Simulation summary

- TiTe5 (Cmcm): r2SCAN+rVV10 shear modulus G 11 GPa, Young modulus 30 GPa